{"formula": "doubly substituted AgIn2 (Ag → Cu at 1 of 8 Ag sites, In → Sn at 5 of 16 In sites)", "xc": "r2SCAN meta-GGA", "relative volume of formation [%]": -3.92, "ΔHf [eV/atom]": -0.0145, "decomposition energy (compound minus competing phases) [eV/atom]": 0.024}
{"formula": "Sb-substituted Au5Sn (2 of 4 Sn sites)", "xc": "r2SCAN meta-GGA", "relative volume of formation [%]": -5.16, "ΔHf [eV/atom]": 0.0243, "decomposition energy (compound minus competing phases) [eV/atom]": 0.0638}
{"formula": "Ni-substituted Cu3Sn (6 of 30 Cu sites)", "xc": "r2SCAN meta-GGA", "relative volume of formation [%]": -10.9, "ΔHf [eV/atom]": -0.0371, "decomposition energy (compound minus competing phases) [eV/atom]": 0.055}
{"formula": "doubly substituted CuAl (Cu → Pt at 2 of 10 Cu sites, Al → Bi at 2 of 10 Al sites)", "xc": "r2SCAN meta-GGA", "remark": "it fails the test of stability", "relative volume of formation [%]": -3.40, "ΔHf [eV/atom]": -0.239, "decomposition energy (compound minus competing phases) [eV/atom]": 0.19}
{"formula": "CuBi with Pt on 1 of 12 Cu sites and Al on 1 of 12 Bi sites", "xc": "r2SCAN meta-GGA", "remark": "it fails the test of stability", "relative volume of formation [%]": -4.87, "ΔHf [eV/atom]": 0.0507, "decomposition energy (compound minus competing phases) [eV/atom]": 0.1431}
{"formula": "Ni3Sn4 with Zn on 4 of 9 Ni sites and Pb on 2 of 12 Sn sites", "xc": "r2SCAN meta-GGA", "remark": "it fails the test of stability", "relative volume of formation [%]": -6.24, "ΔHf [eV/atom]": -0.0667, "decomposition energy (compound minus competing phases) [eV/atom]": 0.0873}
{"formula": "Ni-substituted Cu9Al4 (9 of 36 Cu sites)", "xc": "r2SCAN meta-GGA", "relative volume of formation [%]": -4.87, "ΔHf [eV/atom]": -0.305, "decomposition energy (compound minus competing phases) [eV/atom]": 0.038}
{"formula": "Fe-substituted Pd5Al (1 of 20 Pd sites)", "xc": "r2SCAN meta-GGA", "relative volume of formation [%]": -2.76, "ΔHf [eV/atom]": -0.486, "decomposition energy (compound minus competing phases) [eV/atom]": -0.0027}
{"formula": "Pt7Sb crystal", "xc": "r2SCAN meta-GGA", "relative volume of formation [%]": -8.23, "ΔHf [kJ/mol]": -76.00, "decomposition energy (compound minus competing phases) [kJ/mol]": 15.2, "E [GPa]": 103, "bulk elastic modulus [GPa]": 240, "shear modulus (μ) [GPa]": 36}
{"formula": "doubly substituted Cu3Sb (Cu → Ni at 4 of 18 Cu sites, Sb → Zn at 2 of 6 Sb sites)", "xc": "r2SCAN meta-GGA", "relative volume of formation [%]": -11.9, "ΔHf [eV/atom]": -0.00942, "decomposition energy (compound minus competing phases) [eV/atom]": 0.093}
{"formula": "Cu3Sb crystal", "xc": "r2SCAN meta-GGA", "relative volume of formation [%]": -11.28, "ΔHf [kJ/mol]": 38.76, "decomposition energy (compound minus competing phases) [kJ/mol]": 38.76, "E [GPa]": 71.900, "bulk elastic modulus [GPa]": 97.7, "shear modulus (μ) [GPa]": 26.1}
{"formula": "Cu5Sn4 with Pt on 7 of 15 Cu sites", "xc": "r2SCAN meta-GGA", "relative volume of formation [%]": -7.04, "ΔHf [eV/atom]": -0.3574, "decomposition energy (compound minus competing phases) [eV/atom]": 0.0343}